{"compound": "FeIr4", "space_group": "C2/m", "system": "-3% biaxial strain in the (001) plane", "method": "PBEsol+DMFT", "electronic specific heat coefficient C_el/T [mJ/(mol K²)]": 19.660}
{"compound": "orthorhombic MoAu", "space_group": "Pmmn", "system": "constrained to the TaAu lattice", "method": "PBEsol+DMFT", "electronic specific heat coefficient C_el/T [mJ/(mol K²)]": 4.876}
{"compound": "tetragonal Y2ZrGa2", "space_group": "P4/mbm", "method": "r²SCAN", "energy above the ground-state hull [meV/atom]": 90, "crystal binding energy relative to isolated atoms [eV per atom]": 4.47, "DOS at the Fermi level [per eV per atom]": 0.55, "Sommerfeld parameter γ from the bare DOS at E_F [mJ/(mol K²)]": 6.50, "ρ_calc [g/cm3]": 5.74}
{"compound": "Heusler YCu2In", "space_group": "Fm-3m", "method": "PET-OMAD-S (machine-learned potential)", "minimum optical phonon frequency ω_min at the Γ point (imaginary modes negative) [1/cm]": 107.8, "orientation-averaged linear thermal expansion coefficient α_L(300 K) [×10⁻⁶ K⁻¹]": 17.39, "Grüneisen coefficient at a temperature of 300 K": 2.054, "molar heat capacity at constant pressure and 300 K [J/(mol K)]": 99.68, "S at 298.15 K [J/(mol K)]": 161.00}
{"compound": "tetragonal La2Cu3Ga5", "space_group": "P-4m2", "method": "r²SCAN", "energy above the ground-state hull [meV/atom]": 18, "crystal binding energy relative to isolated atoms [eV per atom]": 3.91, "DOS at the Fermi level [per eV per atom]": 0.39, "Sommerfeld parameter γ from the bare DOS at E_F [mJ/(mol K²)]": 9.1, "ρ_calc [g/cm3]": 7.24}
{"compound": "orthorhombic Sc4GeSiN", "space_group": "Cmcm", "method": "r²SCAN", "energy above the ground-state hull [meV/atom]": 83, "crystal binding energy relative to isolated atoms [eV per atom]": 5.37, "DOS at the Fermi level [per eV per atom]": 0.70, "Sommerfeld parameter γ from the bare DOS at E_F [mJ/(mol K²)]": 11.48, "ρ_calc [g/cm3]": 3.85}
{"compound": "Sr2ThH8", "space_group": "Immm", "method": "r²SCAN", "Cv (T = 50 K) [J/(mol K)]": 35, "Cv (T = 100 K) [J/(mol K)]": 60, "Cv (T = 200 K) [J/(mol K)]": 91, "Cv (T = 298 K) [J/(mol K)]": 131, "Cv (T = 600 K) [J/(mol K)]": 213, "Cv (T = 1000 K) [J/(mol K)]": 249}
{"compound": "Pd2Al with Sb on 3 of 8 Al sites", "method": "r²SCAN", "relative formation volume [%]": -10.3, "enthalpy of formation from the elements [eV/atom]": -0.685, "ΔE vs. competing phases [eV/atom]": 0.0096}
{"compound": "monoclinic La3MoAs5", "space_group": "P2_1/c", "method": "PET-MAD, harmonic, at constant volume, on a structure that the potential relaxed and DFT didn't", "MLIP harmonic C_V(298 K) [J/(mol K)]": 215.1}
{"compound": "Ti3Ni", "space_group": "P4/mmm", "method": "PBEsol+DMFT", "electronic specific heat coefficient C_el/T [mJ/(mol K²)]": 12.048}
{"compound": "orthorhombic Hf2ZrIrAg2Al3", "space_group": "Amm2", "method": "r²SCAN", "energy above the ground-state hull [meV/atom]": 71, "crystal binding energy relative to isolated atoms [eV per atom]": 5.18, "DOS at the Fermi level [per eV per atom]": 0.59, "Sommerfeld parameter γ from the bare DOS at E_F [mJ/(mol K²)]": 12.42, "ρ_calc [g/cm3]": 9.60, "formation enthalpy with spin-orbit coupling [eV per atom]": -0.506}
{"compound": "Rb3Sc3CrSe8", "space_group": "R-3m", "method": "r2SCAN+rVV10", "energy above the ground-state hull [meV/atom]": 56, "crystal binding energy relative to isolated atoms [eV per atom]": 4.29, "DOS at the Fermi level [per eV per atom]": 0.24, "Sommerfeld parameter γ from the bare DOS at E_F [mJ/(mol K²)]": 8.5, "ρ_calc [g/cm3]": 4.30}